* TiMoNi2B2 (Pmn21): DFT-r2SCAN mean atomic volume 10.2 A^3/atom
* cubic CsO4Cl: DFT-r2SCAN computed minimum direct energy gap 6.320 eV
* Heusler Co2MnGe: DFT-r2SCAN total magnetic moment per atom 1.25 μB/atom; vs experiment: saturation moment per atom 1.28 μB (L21, spontaneous magnetisation at 4.2 or 5 K)
* LiGaO2 (I-42d, #122): DFT-r2SCAN volumetric mass density 4.21 g/cm³, formation energy with respect to competing phases 17 meV atom⁻¹, cohesive energy (E_coh) 4.72 eV atom⁻¹; vs experiment: LiGaO2 (orthorhombic, class 2mm, Pna21): density 4.19 g/cm³